Calculated properties

[r2SCAN+rVV10, for the best-conducting or the mean polarisation] Sc4Rh in I4/m (remark: above a zero of ε1 at 2.01 eV that is too damped to count): energy of the lowest-lying plasmon mode for the most conducting or the mean polarization = 12.72 eV
[WC] L12 TiPt3 in Pm-3m, uniaxial strain ∥ [110]: -1%: reflectivity R(λ = 589 nm) = 60.84 %, real part of the complex refractive index at 589 nm = 5.436, extinction coefficient k at 589 nm = 3.756, real part of the complex refractive index at 193 nm = 1.402, extinction coefficient k at 193 nm = 1.849
[r2SCAN+rVV10] amorphous silicon boron oxynitride (Si0.93B0.07O0.519N0.964) (remark: a learned potential made the glass): density (d) = 2.822 g cm⁻³, Young's modulus = 191 GPa, mean number of nearest neighbours around a cation = 3.96, mean bond length = 1.695 angstrom, E_form = -1.61 eV atom⁻¹
[r²SCAN] WMo in Imma (remark: metallic, and in good metals electrons carry most of the heat): bulk-to-shear modulus ratio = 2.06, longitudinal sound velocity = 5.76 km s⁻¹, transverse sound velocity = 3.13 km s⁻¹, Debye-averaged speed of sound = 3.49 km s⁻¹, T_Debye = 414 K, amorphous limit of the lattice thermal conductivity = 1.1 W m-1 K-1
[LDA] BeCl2 in Ibam, using the BeBr2 cell parameters: effective mass of electrons = 0.36 m_0
[r²SCAN] K2TeF7 in C2/c: b-axis electron effective mass = 7.4 m_0, m_n* at 19° to the bc-plane normal = 24 m_0
[optPBE-vdW] Pd4Fe3Pt5Co4Ni4 in I4mm (remark: doubtful: it includes the strain energy of another functional's geometry): formation energy from the elements = -0.04 eV atom⁻¹
[r2SCAN+U] Li4FeTeO6 in C2: avg. spin mag. moment per Fe (own + induced) = 4 μB